Computed values

Within r²SCAN, ordered AgGa0.75Al0.25 (C2/m, No. 12) is found to have a Drude plasma energy ħΩ_p of 7.73 eV, a Fermi-surface rms average of vF of 11.2 ×10⁵ m/s, a ρ0λ product of 9.56 ×10⁻¹⁶ Ω m², a minimum plasma energy ħω_p of 6.79 eV, a max. plasma freq. of 8.17 eV and a ρ × λ (best axis) of 8.45 ×10⁻¹⁶ Ω m².

TlCe2Se6 (Immm, No. 71) was studied in r2SCAN+rVV10, where its Drude plasma energy ħΩ_p equals 0.61 eV, its Fermi-surface rms average of vF equals 0.84 ×10⁵ m/s, its ρ0λ product equals 119 ×10⁻¹⁶ Ω m², its minimum plasma energy ħω_p equals 0.07 eV, its max. plasma freq. equals 1.04 eV and its ρ × λ (best axis) equals 40.3 ×10⁻¹⁶ Ω m².

BaCu4Al2 (I4/mcm, No. 140) was studied in r²SCAN, where its Drude plasma energy ħΩ_p equals 4.07 eV, its Fermi-surface rms average of vF equals 4.70 ×10⁵ m/s, its ρ0λ product equals 15.4 ×10⁻¹⁶ Ω m², its minimum plasma energy ħω_p equals 3.72 eV, its max. plasma freq. equals 4.70 eV and its ρ × λ (best axis) equals 11.5 ×10⁻¹⁶ Ω m².

Within r²SCAN, Ca8Au2Al (C2/m, No. 12) is found to have a Drude plasma energy ħΩ_p of 2.21 eV, a Fermi-surface rms average of vF of 3.20 ×10⁵ m/s, a ρ0λ product of 34.5 ×10⁻¹⁶ Ω m², a minimum plasma energy ħω_p of 2.05 eV, a max. plasma freq. of 2.30 eV and a ρ × λ (best axis) of 32.4 ×10⁻¹⁶ Ω m².

Within r²SCAN, CaPt2GaAl (I-4m2) is found to have a Drude plasma energy ħΩ_p of 5.97 eV, a Fermi-surface rms average of vF of 8.06 ×10⁵ m/s, a ρ0λ product of 11.5 ×10⁻¹⁶ Ω m², a minimum plasma energy ħω_p of 4.59 eV, a max. plasma freq. of 6.55 eV and a ρ × λ (best axis) of 9.33 ×10⁻¹⁶ Ω m².

Within r²SCAN, La2Pt5Ga3 (Ibam) is found to have a Drude plasma energy ħΩ_p of 2.71 eV, a Fermi-surface rms average of vF of 3.26 ×10⁵ m/s, a ρ0λ product of 23.9 ×10⁻¹⁶ Ω m², a minimum plasma energy ħω_p of 2.47 eV, a max. plasma freq. of 2.88 eV and a ρ × λ (best axis) of 20.6 ×10⁻¹⁶ Ω m².

HfTiNi2Cu2Al2 (P-4m2) was studied in r²SCAN, where its Drude plasma energy ħΩ_p equals 3.48 eV, its Fermi-surface rms average of vF equals 3.76 ×10⁵ m/s, its ρ0λ product equals 16.2 ×10⁻¹⁶ Ω m², its minimum plasma energy ħω_p equals 3.42 eV, its max. plasma freq. equals 3.50 eV and its ρ × λ (best axis) equals 16.1 ×10⁻¹⁶ Ω m².

Within r²SCAN, BaIn7Sn5 (Imm2, No. 44) is found to have a Drude plasma energy ħΩ_p of 4.39 eV, a Fermi-surface rms average of vF of 6.75 ×10⁵ m/s, a ρ0λ product of 19.0 ×10⁻¹⁶ Ω m², a minimum plasma energy ħω_p of 3.85 eV, a max. plasma freq. of 4.81 eV and a ρ × λ (best axis) of 16.3 ×10⁻¹⁶ Ω m².

MgNiRhSn (F-43m, No. 216) was studied in r²SCAN, where its Drude plasma energy ħΩ_p equals 5.94 eV, its Fermi-surface rms average of vF equals 5.58 ×10⁵ m/s and its ρ0λ product equals 8.39 ×10⁻¹⁶ Ω m².

TaMoSb (P4/nmm, No. 129) was studied in r2SCAN+rVV10, where its Drude plasma energy ħΩ_p equals 2.99 eV, its Fermi-surface rms average of vF equals 3.45 ×10⁵ m/s, its ρ0λ product equals 21.0 ×10⁻¹⁶ Ω m², its minimum plasma energy ħω_p equals 2.43 eV, its max. plasma freq. equals 3.23 eV and its ρ × λ (best axis) equals 18.0 ×10⁻¹⁶ Ω m².

MgAgBi (R3m, No. 160) was studied in r2SCAN+rVV10, where its Drude plasma energy ħΩ_p equals 3.51 eV, its Fermi-surface rms average of vF equals 7.33 ×10⁵ m/s, its ρ0λ product equals 31.2 ×10⁻¹⁶ Ω m², its minimum plasma energy ħω_p equals 3.27 eV, its max. plasma freq. equals 3.94 eV and its ρ × λ (best axis) equals 27.0 ×10⁻¹⁶ Ω m².

Li2PdPtH6 (R-3) was studied in r²SCAN, where its Drude plasma energy ħΩ_p equals 5.30 eV, its Fermi-surface rms average of vF equals 9.34 ×10⁵ m/s, its ρ0λ product equals 16.4 ×10⁻¹⁶ Ω m², its minimum plasma energy ħω_p equals 5.29 eV, its max. plasma freq. equals 5.31 eV and its ρ × λ (best axis) equals 16.4 ×10⁻¹⁶ Ω m².

Within r²SCAN, NiRh4ZnIn2 (P4/mmm, No. 123) is found to have a Drude plasma energy ħΩ_p of 4.25 eV, a Fermi-surface rms average of vF of 5.06 ×10⁵ m/s, a ρ0λ product of 19.2 ×10⁻¹⁶ Ω m², a minimum plasma energy ħω_p of 4.15 eV, a max. plasma freq. of 4.30 eV and a ρ × λ (best axis) of 18.3 ×10⁻¹⁶ Ω m².

Within r²SCAN, Y3S4 (Cmmm, No. 65) is found to have a Drude plasma energy ħΩ_p of 3.71 eV, a Fermi-surface rms average of vF of 7.44 ×10⁵ m/s, a ρ0λ product of 27.0 ×10⁻¹⁶ Ω m², a minimum plasma energy ħω_p of 3.14 eV, a max. plasma freq. of 4.01 eV and a ρ × λ (best axis) of 24.2 ×10⁻¹⁶ Ω m².

Within r²SCAN, BaPd3Bi2 (C2/m, No. 12) is found to have a Drude plasma energy ħΩ_p of 3.05 eV, a Fermi-surface rms average of vF of 4.22 ×10⁵ m/s, a ρ0λ product of 23.7 ×10⁻¹⁶ Ω m², a minimum plasma energy ħω_p of 2.11 eV, a max. plasma freq. of 4.07 eV and a ρ × λ (best axis) of 14.0 ×10⁻¹⁶ Ω m².

CaTiPt (P4/nmm, No. 129) was studied in r²SCAN, where its Drude plasma energy ħΩ_p equals 3.44 eV, its Fermi-surface rms average of vF equals 3.63 ×10⁵ m/s, its ρ0λ product equals 16.2 ×10⁻¹⁶ Ω m², its minimum plasma energy ħω_p equals 1.99 eV, its max. plasma freq. equals 3.98 eV and its ρ × λ (best axis) equals 12.0 ×10⁻¹⁶ Ω m².

FeCo2 (P-3m1, No. 164) was studied in r²SCAN, where its Drude plasma energy ħΩ_p equals 7.18 eV, its Fermi-surface rms average of vF equals 5.29 ×10⁵ m/s, its ρ0λ product equals 7.02 ×10⁻¹⁶ Ω m², its minimum plasma energy ħω_p equals 7.17 eV, its max. plasma freq. equals 7.20 eV and its ρ × λ (best axis) equals 6.94 ×10⁻¹⁶ Ω m².

Within r²SCAN, Y5Zn (C2/m, No. 12) is found to have a Drude plasma energy ħΩ_p of 2.02 eV, a Fermi-surface rms average of vF of 2.12 ×10⁵ m/s, a ρ0λ product of 27.8 ×10⁻¹⁶ Ω m², a minimum plasma energy ħω_p of 1.58 eV, a max. plasma freq. of 2.57 eV and a ρ × λ (best axis) of 18.3 ×10⁻¹⁶ Ω m².

Within r²SCAN, MgPdPtAl (F-43m, No. 216) is found to have a Drude plasma energy ħΩ_p of 7.83 eV, a Fermi-surface rms average of vF of 9.93 ×10⁵ m/s and a ρ0λ product of 8.21 ×10⁻¹⁶ Ω m².

Within r²SCAN, CaScPd2As2 (P63/mmc, No. 194) is found to have a Drude plasma energy ħΩ_p of 3.80 eV, a Fermi-surface rms average of vF of 5.99 ×10⁵ m/s, a ρ0λ product of 21.1 ×10⁻¹⁶ Ω m², a minimum plasma energy ħω_p of 3.39 eV, a max. plasma freq. of 4.53 eV and a ρ × λ (best axis) of 13.2 ×10⁻¹⁶ Ω m².

Within r²SCAN, MgInSn2 (Cmcm) is found to have a Drude plasma energy ħΩ_p of 6.21 eV, a Fermi-surface rms average of vF of 9.69 ×10⁵ m/s, a ρ0λ product of 13.1 ×10⁻¹⁶ Ω m², a minimum plasma energy ħω_p of 5.52 eV, a max. plasma freq. of 6.94 eV and a ρ × λ (best axis) of 10.9 ×10⁻¹⁶ Ω m².

Within r²SCAN, Ca2Ni3PtGe4 (P-4m2, No. 115) is found to have a Drude plasma energy ħΩ_p of 4.50 eV, a Fermi-surface rms average of vF of 5.57 ×10⁵ m/s, a ρ0λ product of 14.2 ×10⁻¹⁶ Ω m², a minimum plasma energy ħω_p of 2.58 eV, a max. plasma freq. of 5.20 eV and a ρ × λ (best axis) of 10.5 ×10⁻¹⁶ Ω m².

YFeBC (P4/nmm, No. 129) was studied in r²SCAN, where its Drude plasma energy ħΩ_p equals 3.29 eV, its Fermi-surface rms average of vF equals 3.44 ×10⁵ m/s, its ρ0λ product equals 17.9 ×10⁻¹⁶ Ω m², its minimum plasma energy ħω_p equals 3.17 eV, its max. plasma freq. equals 3.36 eV and its ρ × λ (best axis) equals 16.6 ×10⁻¹⁶ Ω m².

Within r²SCAN, SrAu6Si2 (P4/mmm, No. 123) is found to have a Drude plasma energy ħΩ_p of 5.21 eV, a Fermi-surface rms average of vF of 8.49 ×10⁵ m/s, a ρ0λ product of 16.2 ×10⁻¹⁶ Ω m², a minimum plasma energy ħω_p of 4.04 eV, a max. plasma freq. of 5.71 eV and a ρ × λ (best axis) of 13.9 ×10⁻¹⁶ Ω m².